Calculations on TiCoNiAl5 (space group I4mm) with rMS-RPBEl yield a DOS within ~0.4 eV of E_F of 0.405 states/eV per atom.